Simulation summary

r²SCAN run on La2YMnS5 (space group Cmc21) finished: 5d-projected local density of states at the Fermi level per eV per lanthanum atom = 0.45, 4f-projected local density of states at the Fermi level per eV per lanthanum atom = 0.17, 4d-projected local density of states at the Fermi level per eV per yttrium atom = 0.49, 3d-projected local density of states at the Fermi level per eV per manganese atom = 0.44, 3p-projected local density of states at the Fermi level per eV per sulfur atom = 0.031
GGA-PBEsol run on CaNi4Ge6 (space group I-42m) finished: average volume per atom = 15 Å³/atom
HSE06 + spin-orbit coupling run on Mg2CdZnO4 (space group I-42m), electrons finished: Seebeck coefficient at 600 K and a carrier concentration of 1e+18 cm⁻³ = -430 μV K⁻¹, Seebeck coefficient at 600 K and a carrier concentration of 1e+19 cm⁻³ = -238 μV K⁻¹, Seebeck coefficient at 600 K and a carrier concentration of 1e+20 cm⁻³ = -84 μV K⁻¹
r²SCAN + spin-orbit coupling run on SrPt4P6 (space group C2/c), electrons (remark: The undoped crystal's own electrons and holes change the coefficient by 10 μV/K or more up to 10¹⁸ per cm³ at 600 K and up to 10¹⁹ at 900 K, and the second set's often at heavier doping and lower temperature too. Those values hang on the gap, and on giving electrons and holes the same relaxation time. r2SCAN usually makes a gap too narrow. HSE06 gives these bands a gap of 0.84 eV) finished: Seebeck coefficient at 900 K and a carrier concentration of 1e+18 cm⁻³ = -156 μV K⁻¹, Seebeck coefficient at 900 K and a carrier concentration of 1e+19 cm⁻³ = -320 μV K⁻¹, Seebeck coefficient at 900 K and a carrier concentration of 1e+20 cm⁻³ = -205 μV K⁻¹, Seebeck coefficient at 900 K and a carrier concentration of 1e+21 cm⁻³ = -71 μV K⁻¹